* ScZr4Zn (Cmmm, no. 65), in the unit cell of ScZr4Mg: r2SCAN meta-GGA lowest zone-centre optic mode frequency (negative when imaginary) 62.35 1/cm
* GaAsSSe3 (P1, no. 1): DFT (PBEsol) lowest zone-centre optic mode frequency (negative when imaginary) 40.92 1/cm